Simulation summary

BaCa3Si10O6N12 in P1 was studied in r2SCAN, where its energy harvesting figure of merit in the optimum orientation equals 65.4 GPa.